At the r²SCAN level, InSnTaO6 (space group P312) shows a volume of 11.8 A^3/atom.
At the r²SCAN level, RbGeBi (space group P63mc) shows a volume of 36.3 A^3/atom.